DFT results

Ba$_2$CaTi$_3$O$_9$ (No. 164) by DFT-PBEsol → unit-cell volume 181.9 Å³, number of atoms in the cell 15
LuInPbCl$_6$ (No. 149) by DFT (r2SCAN) → cell volume 295.6 Å³, number of atoms in the cell 9
K$_2$NaNiF$_6$ (No. 139) by r2SCAN+U → unit cell volume 271.4 Å³, number of formula units Z 2
β-lutetium pyrosilicate by DFT (r2SCAN) → volume of the unit cell (22 atoms) 275.9 Å³
La$_3$TiO$_6$ (No. 189) by WC → unit cell volume (Z = 1) 201.5 Å³
CaCo$_2$Ge$_2$ (No. 139) by rev-vdW-DF2 → unit cell volume 163.1 Å³, number of formula units Z 2
delafossite silver indium oxide (No. 166) by DFT (LDA) → volume of the unit cell (hexagonal axes) 169.0 Å³, number of atoms in the cell 12
Sr$_3$Rh$_2$ (No. 65) by DFT (r2SCAN) → conventional cell volume 324.5 Å³, number of atoms in the cell 10
rock-salt NbC (Fm-3m) by DFT (LDA) → unit-cell volume 86.00 Å³, number of atoms in the cell 8
Sc$_2$YAlO$_6$ (No. 8) by MACE-MPA-0 (machine-learned potential) → volume of the conventional unit cell 260.0 Å³, number of atoms in the cell 20
AsP$_3$ (No. 160) by r2SCAN+D3(BJ) → volume of the conventional unit cell (hexagonal axes) 235.6 Å³, number of formula units Z 3, volume per atom 19.63 Å³
aluminum arsenate (No. 1) by DFT-PBEsol → unit-cell volume 364.4 Å³, number of atoms in the cell 24